Simulation summary

Task: estimate the DFT (r2SCAN) result for Co₂MnS₄ in Imma.
Answer: net magnetization 0.10 T and spin polarization at E_F 97 %